r2SCAN run on Ca2Pd3Ge2 [No. 51] finished: cell volume V = 286.2 Å³, number of formula units Z = 2
PBEsol run on orthorhombic ZnCl2 finished: cell volume V = 298.7 Å³, number of formula units Z = 4
PET-OMat-S (machine-learned potential) run on Sn2Ge2S3Se [Cm] finished: cell volume V = 388.1 Å³, number of formula units Z = 2
r2SCAN+rVV10 run on Ba6Pt2TlBi [Amm2] finished: cell volume V (20 atoms) = 808.8 Å³, volume per atom = 40.44 Å³
r2SCAN run on ZrSiTe [No. 129] (remark: doubtful: it relaxed to a cell whose proportions differ from the given one's by over 8%) finished: cell volume V = 138.8 Å³, number of atoms in the cell = 6
r2SCAN run on RuZn2 [No. 141] finished: cell volume V (24 atoms) = 328.1 Å³, volume per atom = 13.67 Å³
r2SCAN+rVV10 run on In3S2 [R-3m] finished: cell volume V (hexagonal axes, Z = 3) = 364.6 Å³
PBE run on Lu2CoRu5B4 [No. 65] finished: cell volume V (24 atoms) = 305.6 Å³, volume per atom = 12.73 Å³
r2SCAN run on YUC2 [No. 166] finished: cell volume V (hexagonal axes) = 193.3 Å³, number of atoms in the cell = 12
PBEsol run on MgZn3O4 [Cc] finished: cell volume V (32 atoms) = 379.4 Å³
r2SCAN+rVV10 run on Ag3PtSbTe4 [P-3m1] finished: cell volume V = 1365 Å³, number of atoms in the cell = 54
PET-MAD-S 1.6 (machine-learned potential) run on Sr4ZnIn [P4/mmm] finished: cell volume V (Z = 1) = 235.8 Å³